crystal, space group, method, spectral reflectance R(λ) at 450 nm [%], spectral reflectance R(λ) at 550 nm [%], spectral reflectance R(λ) at 633 nm [%], spectral reflectance R(λ) at 650 nm [%]
CaPtAs2, P2/m, r2SCAN meta-GGA, 43, 42, 41, 41
BaPd6Ag6, Immm, r2SCAN meta-GGA, 47, 52, 58, 59
NbFe4Al, F-43m, r2SCAN meta-GGA, 55, 58, 54, 56
Ta6Ni16Ge7, Fm-3m, r2SCAN meta-GGA, 53, 53, 59, 59